First-principles data

With MS-B86bl, we obtain for HfZrAsP (R3m) a cell volume V (hexagonal axes) of 228.0 Å³ and a number of formula units Z of 3.
Calculations on Li3AgCl4 (R3m) with r2SCAN meta-GGA yield a cell volume V (hexagonal axes, Z = 3) of 524.6 Å³ and a volume per atom of 21.86 Å³.
Calculations on LaPt4Pd (P-6m2) with DFT (PBEsol) yield a cell volume V (6 atoms) of 109.1 Å³.
With r2SCAN+rVV10, we obtain for AcSe (P63/mmc) a cell volume V (4 atoms) of 127.1 Å³.
Calculations on Cu5Au (P2/m) with r2SCAN+SOC yield a cell volume V of 74.89 Å³ and a number of atoms in the cell of 6.
With r2SCAN meta-GGA, we obtain for W2RhZn (P4/mmm) a cell volume V (80 atoms) of 1181 Å³.
Calculations on W2GeSi3 (Cm) with DFT (PBE) yield a cell volume V of 169.6 Å³, a number of formula units Z of 2 and a volume per atom of 14.13 Å³.
With DFT (PBEsol), we obtain for AgSn3 (P-3m1) a cell volume V (Z = 1) of 95.66 Å³.
Calculations on MnVSe3 (P2_1/m) with rVV10 yield a cell volume V (Z = 2) of 202.4 Å³ and a volume per atom of 20.24 Å³.
Calculations on Zr3Ru3Si2Ge (P-6) with r2SCAN meta-GGA yield a cell volume V of 144.5 Å³ and a number of formula units Z of 1.
Calculations on Sn2Ge2SSe3 (Pm) with rev-vdW-DF2 yield a cell volume V (8 atoms) of 199.6 Å³ and a volume per atom of 24.95 Å³.
Calculations on 2H-germanium with PET-MAD-S 1.6 (machine-learned potential) yield a cell volume V of 92.14 Å³, a number of atoms in the cell of 4 and a volume per atom of 23.04 Å³.